Simulation summary

N12 run on BeZnSi2As4 (space group I-4) finished: cell volume (16 atoms) = 314.1 Å³
DFT-r2SCAN run on Na4ZnPd3O8 (space group C2/m) finished: unit cell volume = 364.8 Å³, number of formula units Z = 2, volume per atom = 11.40 Å³
revPBE run on hexagonal Cr6BSnSi (space group #174) finished: cell volume (Z = 1) = 112.5 Å³
AM05 run on trigonal silver fulminate (AgNCO) finished: unit cell volume (hexagonal axes) = 1254 Å³, number of formula units Z = 18
DFT-r2SCAN run on BeZnSe2 (space group I-42d) finished: conventional cell volume (16 atoms) = 316.9 Å³
SevenNet-l3i5 (machine-learned potential) run on cubic uranium arsenide (space group #225) finished: unit cell volume (Z = 4) = 193.9 Å³
N12 run on tetragonal PdTa2 (space group #139) finished: unit cell volume = 99.38 Å³, number of formula units Z = 2, volume per atom = 16.56 Å³
DFT-PBEsol run on trigonal In6Cu3Co (space group #156) finished: unit cell volume (Z = 1) = 182.5 Å³
SevenNet-l3i5 (machine-learned potential) run on monoclinic In2CuPd8 (space group #12) finished: unit cell volume = 354.8 Å³, number of formula units Z = 2
DFT-PBEsol run on trigonal Pb3SeTe2 (space group #164) finished: volume of the conventional unit cell (Z = 1) = 190.1 Å³, volume per atom = 31.68 Å³
PET-MAD-S 1.6 (machine-learned potential) run on trigonal Cd4SSe2Te (space group #156) finished: unit cell volume = 235.2 Å³, number of formula units Z = 1
PET-OMAD-S+D3(BJ) (machine-learned potential) run on t-zirconia finished: unit cell volume (6 atoms) = 65.16 Å³
DFT-r2SCAN run on tetragonal CuMgP (space group #129) finished: cell volume = 89.48 Å³, number of atoms in the cell = 6
TM run on trigonal Al2InSbAs2 (space group #156) finished: cell volume (6 atoms) = 158.8 Å³
EAM (force field) run on Co4NiPt4Cu (space group Cm) finished: unit cell volume = 247.9 Å³, number of atoms in the cell = 20
MACE-MPA-0 (machine-learned potential) run on orthorhombic Zr4O7S (space group #25) finished: cell volume V (12 atoms) = 160.9 Å³